Computed values

DFT (r2SCAN) run on Nb₄CrFeB₄ [#83] finished: magnetic moment = 0.19 μB per atom